Computed values

monoclinic Pb₄Zr₃TiO₁₂ [Pm] / DFT (r2SCAN) / 3d orbital population per Ti atom (occupied states) 2.0 / DOS-weighted average of E − E_VBM over occupied Ti 3d states -3.09 eV / 2p orbital population per O atom (occupied states) 4.9 / DOS-weighted average of E − E_VBM over occupied O 2p states -2.22 eV
CuIrF6 [P-1] / r²SCAN+U / 3d orbital population per Cu atom (occupied states) 9.1 / DOS-weighted average of E − E_VBM over occupied Cu 3d states -4.15 eV / 5d orbital population per Ir atom (occupied states) 6.4 / DOS-weighted average of E − E_VBM over occupied Ir 5d states -3.27 eV / 2p orbital population per F atom (occupied states) 5.6 / DOS-weighted average of E − E_VBM over occupied F 2p states -4.78 eV
Ti3IrSe8 [R-3m] / r²SCAN+rVV10 / 3d orbital population per Ti atom (occupied states) 2.7 / mean energy of the filled titanium 3d states measured from the Fermi level -2.80 eV / 5d orbital population per Ir atom (occupied states) 7.6 / mean energy of the filled iridium 5d states measured from the Fermi level -3.04 eV / 4p orbital population per Se atom (occupied states) 4.4 / mean energy of the filled selenium 4p states measured from the Fermi level -3.00 eV
tetragonal BaPd₂Sb₂ [P4/nmm] / DFT (r2SCAN) / 5p orbital population per Ba atom (occupied states) 6.0 / mean energy of the filled barium 5p states measured from the Fermi level -13.46 eV / 4d orbital population per Pd atom (occupied states) 9.4 / mean energy of the filled palladium 4d states measured from the Fermi level -3.11 eV / 5s orbital population per Sb atom (occupied states) 1.7 / mean energy of the filled antimony 5s states measured from the Fermi level -9.46 eV
ScPaV2O8 [I-4] / DFT (r2SCAN) / 3d orbital population per Sc atom (occupied states) 1.1 / DOS-weighted average of E − E_VBM over occupied Sc 3d states -5.19 eV / 6d orbital population per Pa atom (occupied states) 1.5 / DOS-weighted average of E − E_VBM over occupied Pa 6d states -6.16 eV / 5f orbital population per Pa atom (occupied states) 1.4 / DOS-weighted average of E − E_VBM over occupied Pa 5f states -4.47 eV
orthorhombic Y₂FeGe₄ [Amm2] / DFT (r2SCAN) / 4d orbital population per Y atom (occupied states) 2.1 / mean energy of the filled yttrium 4d states measured from the Fermi level -2.70 eV / 3d orbital population per Fe atom (occupied states) 6.9 / mean energy of the filled iron 3d states measured from the Fermi level -2.50 eV / 4s orbital population per Ge atom (occupied states) 1.4 / mean energy of the filled germanium 4s states measured from the Fermi level -8.79 eV
tetragonal KO₃ [I4/mcm] / DFT (r2SCAN) / 3p orbital population per K atom (occupied states) 6.0 / DOS-weighted average of E − E_VBM over occupied K 3p states -11.96 eV / 2p orbital population per O atom (occupied states) 4.0 / DOS-weighted average of E − E_VBM over occupied O 2p states -3.75 eV
Mg2Pd6Ag [P42/mnm] / DFT (r2SCAN) / 4d orbital population per Pd atom (occupied states) 9.5 / mean energy of the filled palladium 4d states measured from the Fermi level -2.40 eV / 4d orbital population per Ag atom (occupied states) 9.8 / mean energy of the filled silver 4d states measured from the Fermi level -4.70 eV
C4H10CuIN2 [C2/m] / r²SCAN+rVV10 / 2p orbital population per N atom (occupied states) 3.4 / DOS-weighted average of E − E_VBM over occupied N 2p states -6.37 eV / 1s orbital population per H atom (occupied states) 0.6 / DOS-weighted average of E − E_VBM over occupied H 1s states -6.66 eV / 3d orbital population per Cu atom (occupied states) 9.8 / DOS-weighted average of E − E_VBM over occupied Cu 3d states -1.19 eV
tetragonal Yb₂GaPO₆ [I4/m] / DFT (r2SCAN) / 5d orbital population per Yb atom (occupied states) 0.8 / mean energy of the filled ytterbium 5d states measured from the Fermi level -7.02 eV / 4f orbital population per Yb atom (occupied states) 13.8 / mean energy of the filled ytterbium 4f states measured from the Fermi level -0.28 eV / 4s orbital population per Ga atom (occupied states) 0.5 / mean energy of the filled gallium 4s states measured from the Fermi level -9.28 eV
orthorhombic TaW₂ [Cmcm] / DFT (r2SCAN) / 5d orbital population per Ta atom (occupied states) 4.0 / mean energy of the filled tantalum 5d states measured from the Fermi level -2.35 eV / 5d orbital population per W atom (occupied states) 5.0 / mean energy of the filled tungsten 5d states measured from the Fermi level -2.44 eV
tetragonal SmAgS₂ [P4₃2₁2] / DFT (r2SCAN) / 4d orbital population per Ag atom (occupied states) 9.8 / DOS-weighted average of E − E_VBM over occupied Ag 4d states -3.42 eV / 5d orbital population per Sm atom (occupied states) 1.8 / 3p orbital population per S atom (occupied states) 4.8 / DOS-weighted average of E − E_VBM over occupied S 3p states -2.69 eV
orthorhombic Ba₄CaCu₂O₆(CO₃) [Amm2] / r²SCAN+U / 5p orbital population per Ba atom (occupied states) 5.9 / DOS-weighted average of E − E_VBM over occupied Ba 5p states -11.69 eV / 3d orbital population per Cu atom (occupied states) 9.3 / DOS-weighted average of E − E_VBM over occupied Cu 3d states -3.35 eV / 2p orbital population per C atom (occupied states) 1.4 / DOS-weighted average of E − E_VBM over occupied C 2p states -7.19 eV
Ca4In3Ge [Pmm2] / DFT (r2SCAN) / 4p orbital population per Ge atom (occupied states) 3.7 / mean energy of the filled germanium 4p states measured from the Fermi level -1.73 eV
rhombohedral Sc₂Rh₄ZnIn [R3̄m] / DFT (r2SCAN) / 3d orbital population per Sc atom (occupied states) 1.8 / mean energy of the filled scandium 3d states measured from the Fermi level -2.42 eV / 4d orbital population per Rh atom (occupied states) 8.5 / mean energy of the filled rhodium 4d states measured from the Fermi level -2.22 eV / 3d orbital population per Zn atom (occupied states) 10 / mean energy of the filled zinc 3d states measured from the Fermi level -6.67 eV
Na2BiCrSe4 [P2/m] / DFT (r2SCAN) / 6s orbital population per Bi atom (occupied states) 2.0 / DOS-weighted average of E − E_VBM over occupied Bi 6s states -10.05 eV / 6p orbital population per Bi atom (occupied states) 2.3 / 3d orbital population per Cr atom (occupied states) 4.6 / DOS-weighted average of E − E_VBM over occupied Cr 3d states -2.23 eV / 4p orbital population per Se atom (occupied states) 4.8
orthorhombic SrAg₂InSn [Imm2] / DFT (r2SCAN) / 5s orbital population per Sn atom (occupied states) 1.5 / mean energy of the filled tin 5s states measured from the Fermi level -7.45 eV / 5p orbital population per Sn atom (occupied states) 3.4 / mean energy of the filled tin 5p states measured from the Fermi level -2.39 eV
tetragonal MgCdSe₂ [I4̄2d] / r²SCAN+rVV10 / 4d orbital population per Cd atom (occupied states) 10 / DOS-weighted average of E − E_VBM over occupied Cd 4d states -7.47 eV / 4p orbital population per Se atom (occupied states) 5.3 / DOS-weighted average of E − E_VBM over occupied Se 4p states -1.64 eV
monoclinic Ti₄Ta₂Al₃N₃ [C2/c] / DFT (r2SCAN) / 3d orbital population per Ti atom (occupied states) 2.8 / mean energy of the filled titanium 3d states measured from the Fermi level -2.58 eV / 5d orbital population per Ta atom (occupied states) 3.7 / mean energy of the filled tantalum 5d states measured from the Fermi level -3.25 eV / 3p orbital population per Al atom (occupied states) 2.3 / mean energy of the filled aluminum 3p states measured from the Fermi level -3.26 eV
LaCoRuGe2 [I-4m2] / DFT (r2SCAN) / 4d orbital population per Ru atom (occupied states) 7.5 / mean energy of the filled ruthenium 4d states measured from the Fermi level -2.53 eV / 4s orbital population per Ge atom (occupied states) 1.3 / mean energy of the filled germanium 4s states measured from the Fermi level -9.22 eV / 4p orbital population per Ge atom (occupied states) 2.8 / mean energy of the filled germanium 4p states measured from the Fermi level -3.36 eV
cubic TiTaMnCo [F4̄3m] / DFT (r2SCAN) / 3d orbital population per Co atom (occupied states) 7.8 / mean energy of the filled cobalt 3d states measured from the Fermi level -2.55 eV
tetragonal Ba₂MgPd₃As₄ [P4̄m2] / DFT (r2SCAN) / 5p orbital population per Ba atom (occupied states) 6.0 / mean energy of the filled barium 5p states measured from the Fermi level -13.31 eV / 4d orbital population per Pd atom (occupied states) 9.3 / mean energy of the filled palladium 4d states measured from the Fermi level -3.10 eV / 4s orbital population per As atom (occupied states) 1.8 / mean energy of the filled arsenic 4s states measured from the Fermi level -10.90 eV
orthorhombic Sr₂Pb₂CuFeO₆ [Pmc2₁] / r²SCAN+U / 3d orbital population per Fe atom (occupied states) 5.7 / DOS-weighted average of E − E_VBM over occupied Fe 3d states -5.87 eV / 2p orbital population per O atom (occupied states) 5.2 / DOS-weighted average of E − E_VBM over occupied O 2p states -3.02 eV
Na4Sn4(C2O4)3F6 [P-1] / DFT (r2SCAN) / 2p orbital population per O atom (occupied states) 4.7 / DOS-weighted average of E − E_VBM over occupied O 2p states -4.46 eV / 2p orbital population per F atom (occupied states) 5.7 / DOS-weighted average of E − E_VBM over occupied F 2p states -4.03 eV
monoclinic La₄CoAg [C2/c] / DFT (r2SCAN) / 5d orbital population per La atom (occupied states) 2.3 / mean energy of the filled lanthanum 5d states measured from the Fermi level -1.33 eV / 4f orbital population per La atom (occupied states) 0.1 / mean energy of the filled lanthanum 4f states measured from the Fermi level -1.18 eV / 3d orbital population per Co atom (occupied states) 7.8 / mean energy of the filled cobalt 3d states measured from the Fermi level -1.83 eV
hexagonal SrLa₄Si₃O₁₃ [P6₃] / DFT (r2SCAN) / 2p orbital population per O atom (occupied states) 5.0 / DOS-weighted average of E − E_VBM over occupied O 2p states -2.09 eV
Nd5Cu5O13 [P2/m] / DFT (r2SCAN) / 5d orbital population per Nd atom (occupied states) 1.2 / mean energy of the filled neodymium 5d states measured from the Fermi level -4.21 eV / 3d orbital population per Cu atom (occupied states) 9.2 / mean energy of the filled copper 3d states measured from the Fermi level -3.16 eV / 2p orbital population per O atom (occupied states) 5.0 / mean energy of the filled oxygen 2p states measured from the Fermi level -3.89 eV
rhombohedral TlMn₃(CO₃)₄ [R32] / r²SCAN+U / 2p orbital population per C atom (occupied states) 1.4 / mean energy of the filled carbon 2p states measured from the Fermi level -7.30 eV / 2p orbital population per O atom (occupied states) 4.8 / mean energy of the filled oxygen 2p states measured from the Fermi level -4.52 eV
trigonal PdTe₂ [P3̄m1] / r²SCAN+rVV10 / 4d orbital population per Pd atom (occupied states) 9.1 / mean energy of the filled palladium 4d states measured from the Fermi level -3.84 eV / 5s orbital population per Te atom (occupied states) 1.9 / mean energy of the filled tellurium 5s states measured from the Fermi level -11.71 eV / 5p orbital population per Te atom (occupied states) 4.1 / mean energy of the filled tellurium 5p states measured from the Fermi level -3.50 eV
monoclinic Y₄AsPSe₂ [P2/m] / DFT (r2SCAN) / 4d orbital population per Y atom (occupied states) 2.0 / 4s orbital population per As atom (occupied states) 1.5 / mean energy of the filled arsenic 4s states measured from the Fermi level -11.51 eV / 4p orbital population per As atom (occupied states) 3.9 / mean energy of the filled arsenic 4p states measured from the Fermi level -3.33 eV / 3p orbital population per P atom (occupied states) 4.0
monoclinic Ca₈Mg₂Pt [C2/m] / DFT (r2SCAN) / 5d orbital population per Pt atom (occupied states) 9.5 / mean energy of the filled platinum 5d states measured from the Fermi level -3.07 eV
monoclinic C₆H₈N₂O₂ [P2₁/c] / r²SCAN+rVV10 / 2p orbital population per N atom (occupied states) 2.3 / DOS-weighted average of E − E_VBM over occupied N 2p states -7.26 eV